GGA-PBEsol predicts that orthorhombic hafnium titanium nitride HfTi2N2 (Immm) (P = 10 GPa) has a lowest ω_opt(Γ) (< 0 if imaginary) of 165.7 cm-1.

r²SCAN+rVV10 gives orthorhombic AsLa3Sb2 (Immm) a fraction of incident sunlight absorbed by an opaque specimen of 63 %, a VLT (10 nm film) of 42 %, a spectral extent of optical hyperbolicity of 0.00 eV and an interband ε2 averaged over 800–2500 nm of 11.